{"compound": "tetragonal perovskite PbTiO3", "method": "r2SCAN meta-GGA", "largest component of the Pockels tensor [pm/V]": 16.3, "(n³r)_max [pm/V]": 234, "max. EO figure of merit n³r/ε_r (ε_r parallel to the field) [pm/V]": 7.49}
{"compound": "ordered Ba0.75Sr0.25MgF4", "space_group": "Cm", "method": "r2SCAN meta-GGA", "largest component of the Pockels tensor [pm/V]": 1.84, "(n³r)_max [pm/V]": 5.96, "max. EO figure of merit n³r/ε_r (ε_r parallel to the field) [pm/V]": 0.42}
{"compound": "Ca2VO3(AsO4)", "space_group": "Cm", "method": "r2SCAN meta-GGA", "largest component of the Pockels tensor [pm/V]": 4.75, "(n³r)_max [pm/V]": 27.9, "max. EO figure of merit n³r/ε_r (ε_r parallel to the field) [pm/V]": 2.96}
{"compound": "Ba3MgTaNbO9", "space_group": "P3m1", "method": "r2SCAN meta-GGA", "largest component of the Pockels tensor [pm/V]": 2.84, "(n³r)_max [pm/V]": 25.9, "max. EO figure of merit n³r/ε_r (ε_r parallel to the field) [pm/V]": 0.77}
{"compound": "LiGe2N3", "space_group": "Cmc21", "method": "r2SCAN meta-GGA", "largest component of the Pockels tensor [pm/V]": 0.75, "(n³r)_max [pm/V]": 8.16, "max. EO figure of merit n³r/ε_r (ε_r parallel to the field) [pm/V]": 0.86}
{"compound": "Ca2ZnAsP", "space_group": "Cmc21", "method": "r2SCAN meta-GGA", "largest component of the Pockels tensor [pm/V]": 0.62, "(n³r)_max [pm/V]": 15.7, "max. EO figure of merit n³r/ε_r (ε_r parallel to the field) [pm/V]": 0.96}
{"compound": "InAl2F9", "space_group": "P321", "method": "r2SCAN meta-GGA", "largest component of the Pockels tensor [pm/V]": 0.60, "(n³r)_max [pm/V]": 1.71, "max. EO figure of merit n³r/ε_r (ε_r parallel to the field) [pm/V]": 0.35}
{"compound": "CdBr2", "space_group": "P63mc", "method": "r²SCAN and r²SCAN+rVV10", "largest component of the Pockels tensor [pm/V]": 0.32, "(n³r)_max [pm/V]": 2.28, "max. EO figure of merit n³r/ε_r (ε_r parallel to the field) [pm/V]": 0.41}
{"compound": "Cu2WTe4", "space_group": "I-42m", "method": "r²SCAN and r²SCAN+rVV10", "largest component of the Pockels tensor [pm/V]": 4.66, "(n³r)_max [pm/V]": 157, "max. EO figure of merit n³r/ε_r (ε_r parallel to the field) [pm/V]": 14.3}
{"compound": "Na2ZnGe2S6", "space_group": "Cc", "method": "r2SCAN meta-GGA", "largest component of the Pockels tensor [pm/V]": 2.14, "(n³r)_max [pm/V]": 19.3, "max. EO figure of merit n³r/ε_r (ε_r parallel to the field) [pm/V]": 2.49}
{"compound": "BeSeO3·H2O", "space_group": "P212121", "method": "r2SCAN meta-GGA", "largest component of the Pockels tensor [pm/V]": 0.38, "(n³r)_max [pm/V]": 1.76, "max. EO figure of merit n³r/ε_r (ε_r parallel to the field) [pm/V]": 0.29}
{"compound": "ordered PbZr0.75Ti0.25O3", "space_group": "Cm", "method": "r2SCAN meta-GGA", "largest component of the Pockels tensor [pm/V]": 12.9, "(n³r)_max [pm/V]": 169, "max. EO figure of merit n³r/ε_r (ε_r parallel to the field) [pm/V]": 5.99}